First-principles data

C16H14N4O3S (P-1, #2) | r²SCAN+rVV10 | d_NN(C–S): 1.74 Å